{"compound": "Bi2Sb2Te3Se3", "space_group": "R3m", "system": "plane: (1 0 1), donors: 5, acceptors: 5, bias: 0.3, share: 40", "method": "HSE06's form (at 40% exact exchange) with spin-orbit coupling, on the junction's k-mesh", "computed band gap of the junction's crystal, with spin-orbit coupling [eV]": 0.07}